## Y2Zn2In (P4/mbm, no. 127)
DFT (r2SCAN) results
unit cell volume (10 atoms): 226.8 Å³

## ZnIn2Ga4SnN8 (P-4)
DFT (r2SCAN) results
volume of the conventional unit cell (Z = 1): 206.1 Å³

## In3P2As (Cm, no. 8)
DFT-PBEsol results
volume of the unit cell: 627.5 Å³
number of formula units Z: 4
volume per atom: 26.15 Å³

## Nb3N (Pnma, no. 62)
DFT (r2SCAN) results
unit cell volume (16 atoms): 241.9 Å³

## CsLiSO4 (Pnma)
rev-vdW-DF2 results
unit cell volume: 451.4 Å³
number of formula units Z: 4

## Lu2TaNbN4O2 (Pm, no. 6)
MACE-MPA-0 (machine-learned potential) results
volume of the conventional unit cell: 128.9 Å³
number of formula units Z: 1

## hcp Ru (P63/mmc)
DFT (LDA) results
unit-cell volume (2 atoms): 26.24 Å³
volume per atom: 13.12 Å³

## Co2Pd (P-3m1, no. 164)
EAM (force field) results
cell volume V (Z = 1): 37.85 Å³